Calculated properties

[r²SCAN] intermetallic WPd₄Pt in P2/m, no. 10: interband ε2 (0.5 eV) = 117, interband ε2 (0.75 eV) = 82, interband ε2 (1 eV) = 59, interband ε2 (1.25 eV) = 48, interband ε2 (1.5 eV) = 39, interband ε2 (2 eV) = 32
[r2SCAN+rVV10] AsLaSY in R3m, no. 160: interband ε2 (3 eV) = 5.6, interband ε2 (5 eV) = 7.6
[r²SCAN] MgIn3Ga2 in C2/m: interband ε2 (0.5 eV) = 187, interband ε2 (0.75 eV) = 128, interband ε2 (1 eV) = 85, interband ε2 (1.25 eV) = 64, interband ε2 (1.5 eV) = 48, interband ε2 (2 eV) = 27
[r²SCAN] intermetallic Pd₁₂AgAl₃ in P4/mmm, no. 123: interband ε2 (3 eV) = 11, interband ε2 (5 eV) = 5.4
[r²SCAN] lanthanum platinum germanide (La₅Pt₂Ge₅) in C2/m, no. 12: interband ε2 (3 eV) = 13, interband ε2 (5 eV) = 8.3
[r²SCAN] intermetallic ZrPd₄Sn in Cmmm, no. 65: interband ε2 (3 eV) = 17, interband ε2 (5 eV) = 8.4
[r²SCAN] intermetallic Pt₅Cu₆Au in Cmmm, no. 65: interband ε2 (0.5 eV) = 58, interband ε2 (0.75 eV) = 41, interband ε2 (1 eV) = 33, interband ε2 (1.25 eV) = 26, interband ε2 (1.5 eV) = 23, interband ε2 (2 eV) = 16
[r²SCAN] zirconium lead telluride (Zr₅Pb₃Te) in P6₃/mcm, no. 193: interband ε2 (3 eV) = 17, interband ε2 (5 eV) = 11
[r²SCAN] calcium nickel aluminum boride (CaNi₃AlB) in P6/mmm, no. 191: interband ε2 (3 eV) = 6.6, interband ε2 (5 eV) = 7.1
[r²SCAN] palladium tin silicide (Pd₄SnSi₃) in Pm, no. 6: interband ε2 (0.5 eV) = 39, interband ε2 (0.75 eV) = 23, interband ε2 (1 eV) = 20, interband ε2 (1.25 eV) = 18, interband ε2 (1.5 eV) = 19, interband ε2 (2 eV) = 20
[r²SCAN] rhodium manganese germanide (Rh₂MnGe) in P4/mmm, no. 123: interband ε2 (3 eV) = 18, interband ε2 (5 eV) = 11
[r²SCAN] barium gold germanide (BaAu₂Ge₂) in I4/mmm, no. 139: interband ε2 (3 eV) = 16, interband ε2 (5 eV) = 6.3
[r²SCAN] calcium rhodium germanide (Ca₃RhGe₃) in Cmcm, no. 63: interband ε2 (3 eV) = 8.7, interband ε2 (5 eV) = 6.7
[r²SCAN] quaternary Heusler CoMnNiSn: interband ε2 (0.5 eV) = 3.5, interband ε2 (0.75 eV) = 2.4, interband ε2 (1 eV) = 3.4, interband ε2 (1.25 eV) = 4.3, interband ε2 (1.5 eV) = 7.9, interband ε2 (2 eV) = 19
[r²SCAN] ScHfAu4 in P4/mmm: interband ε2 (0.5 eV) = 10, interband ε2 (0.75 eV) = 12, interband ε2 (1 eV) = 16, interband ε2 (1.25 eV) = 18, interband ε2 (1.5 eV) = 16, interband ε2 (2 eV) = 19
[r2SCAN+rVV10] AgCuScSe3 in Cmcm: interband ε2 (3 eV) = 10, interband ε2 (5 eV) = 7.1
[r2SCAN+rVV10] Cl₆Ge₂K in C2/m, no. 12: interband ε2 (0.5 eV) = 0.00, interband ε2 (0.75 eV) = 0.00, interband ε2 (1 eV) = 0.00, interband ε2 (1.25 eV) = 0.00, interband ε2 (1.5 eV) = 0.00, interband ε2 (2 eV) = 0.00
[r²SCAN] intermetallic TaAl₁₂ in Im-3, no. 204: interband ε2 (3 eV) = 20, interband ε2 (5 eV) = 5.7
[r²SCAN] intermetallic MgZrPt₂Bi₂ in I-42d, no. 122: interband ε2 (0.5 eV) = 16, interband ε2 (0.75 eV) = 13, interband ε2 (1 eV) = 13, interband ε2 (1.25 eV) = 16, interband ε2 (1.5 eV) = 16, interband ε2 (2 eV) = 20
[r²SCAN] intermetallic HfPtGa₅ in P4/mmm, no. 123: interband ε2 (0.5 eV) = 66, interband ε2 (0.75 eV) = 48, interband ε2 (1 eV) = 38, interband ε2 (1.25 eV) = 32, interband ε2 (1.5 eV) = 22, interband ε2 (2 eV) = 24
[r²SCAN] intermetallic ZrRhIr in P6₃/mmc, no. 194: interband ε2 (3 eV) = 20, interband ε2 (5 eV) = 18
[r²SCAN] dysprosium nickel phosphide (Dy₂Ni₁₂P₇) in P-6, no. 174: interband ε2 (0.5 eV) = 92, interband ε2 (0.75 eV) = 48, interband ε2 (1 eV) = 41, interband ε2 (1.25 eV) = 29, interband ε2 (1.5 eV) = 20, interband ε2 (2 eV) = 14
[r²SCAN] intermetallic Y₃RhPd₂ in P4/mmm, no. 123: interband ε2 (3 eV) = 6.7, interband ε2 (5 eV) = 9.6
[r²SCAN] magnesium gold germanide (MgAuGe) in F-43m, no. 216: interband ε2 (0.5 eV) = 26, interband ε2 (0.75 eV) = 12, interband ε2 (1 eV) = 5.4, interband ε2 (1.25 eV) = 7.3, interband ε2 (1.5 eV) = 17, interband ε2 (2 eV) = 4.6